Calculated properties

At the r²SCAN level, B1 CaS shows a calculated smallest direct gap of 3.636 eV. As measured, it has a smallest direct gap of 5.34 eV (NaCl structure, 2 K, at X). At the r²SCAN level, Pa₃Ru₃Th₄ in No. 186 shows a shear modulus of 30 GPa and a Young's modulus of 80 GPa. According to r²SCAN, double perovskite Ba₂CoO₆Re has a density of 7.79 g/cm³ and a cohesive energy of 5.68 eV/atom. According to r2SCAN+rVV10, GaInSe₂ in No. 160 has an exfoliation energy of 15.1 meV/Å². According to r²SCAN, CaLuNi in No. 59 has a width of the hyperbolic range of photon energy of 0.00 eV, a chroma C* of 8, a lightness L* of 81, a redness a* of 0.00, a yellowness b* of 8 and a least plasma energy over polarisations of 2.40 eV. According to r²SCAN, PRe₂ in No. 62 has a density of 16.37 g/cm³, an energy above competing phases of -54 meV/atom, a cohesive energy of 6.46 eV/atom and a states at Fermi level of 0.42 per eV per atom. As measured, PRe2 (Pnma) has a density of 16.4 g/cm³ (X-ray). According to GGA-PBEsol, 3R-AlCuO₂ ((0001)-plane biaxial strain: -2%) has a lowest optical phonon at the zone centre (negative if imaginary) of 149.8 cm⁻¹, a mean lattice thermal conductivity at 300 K of 78.87 W/(m K), a lattice thermal conductivity across the c axis at 300 K of 76.07 W/(m K) and a mean lattice thermal conductivity at 300 K with a single isotope of each element of 80.09 W/(m K). Measurements on unstrained AlCuO2 (delafossite, R-3m) find a thermal conductivity of 3.5 W/(m K) (298 K, bulk material) and a thermal conductivity of 3.5 W/(m K) (298 K). At the r²SCAN level, TiWHfC in P-6m2 shows a volume of 14.9 Å³ per atom. At the r2SCAN with spin-orbit coupling level, Pt₂SSe in No. 115 (temperature: 300, doping: 20) shows a conductivity mass with 10²⁰ electrons per cm³ at 300 K of 0.89 mₑ, a peak power factor with electrons at 300 K for 10 fs of 4.4 μW/(cm K²), a peak power factor with electrons at 300 K for 10 fs along the best axis of 5.3 μW/(cm K²), a conductivity mass with 10²⁰ holes per cm³ at 300 K of 0.93 mₑ, a peak power factor with holes at 300 K for 10 fs of 29.1 μW/(cm K²) and a peak power factor with holes at 300 K for 10 fs along the best axis of 31.3 μW/(cm K²). At the GGA-PBEsol level, CsNaSe₅Sn₂ in No. 9 shows an energy of formation of -0.66 eV per atom. At the r2SCAN+rVV10 level, MgO₂Zn in No. 8 (remark: doubtful) shows a hole mass (harmonic mean over directions) of 1.058 m_e. At the VASP (PBE+U) level, Ca in a 800 nm thick Ga₁₈In₁₈N₃₆ layer doped to 4 × 10¹⁶ cm⁻³ shows a level above the valence edge of 0.5029 eV and a log10 of the dark current of -20.1 A/cm². According to r²SCAN, F₆Na₃Yb in No. 163 has an energy of formation of -3.39 eV per atom. At the r2SCAN+rVV10 level, RaBa2Cl6 in Immm shows a density of 3.97 g/cm³, an energy above competing phases of 17 meV/atom and a cohesive energy of 4.55 eV/atom. At the r²SCAN level, F₇Lu₂Rb in No. 163 shows a volume of 16.5 Å³ per atom. According to SCAN, N₅NbTi₂Zr₂ in No. 12 ((001)-plane biaxial strain: -1%) has a calculated band gap of 0.00 eV.